Bi2 Hf4 V1 (space group I4/mcm) by r²SCAN -> interband ε2 (0.5 eV) 24, interband ε2 (0.75 eV) 18, interband ε2 (1 eV) 19, interband ε2 (1.25 eV) 19, interband ε2 (1.5 eV) 23, interband ε2 (2 eV) 25